First-principles data

Na4TeO5 (I4, tetragonal) (under biaxial strain of +1% in the (110) plane) was studied in HSE06, where its computed band gap equals 3.55 eV.
Within PBEsol, RuCo2NiAl4 (P4/mmm, tetragonal) (under biaxial strain of -1.2% in the (100) plane) is found to have a magnetic moment of 0.00 μB/atom.
Fm-3m DyH2(111) on Cmcm VB(010), fit 2 was studied in r2SCAN+rVV10, where its work of separation equals 2.95 J/m², its shortest distance across equals 1.77 Å and its contact potential equals -0.926 eV.
C2H6MgO6 (Pbca, orthorhombic) was studied in r2SCAN+rVV10, where its shear modulus equals 21.6 GPa, its Young's modulus equals 55.6 GPa, its Poisson ratio equals 0.29, its density equals 1.92 g/cm³, its hydrostatic bulk modulus equals 36.9 GPa and its universal anisotropy index equals 2.1.
LaRhSi2 (Cmcm, orthorhombic) was studied in r²SCAN, where its phonon energy below which half of the resistivity at 77 K lies equals 11 meV.
Within r²SCAN, Pt6InGe (P4/mmm, tetragonal) is found to have a volume of 15.7 Å³/atom.
WCrB2 (Amm2) was studied in HSE06 (remark: without LO-TO splitting), where its highest zone-center phonon equals 790 cm-1.
Within r²SCAN, Y2Pd3Au3 (R32, rhombohedral) (remark: elastically unstable) is found to have a density of 11.9 g/cm³.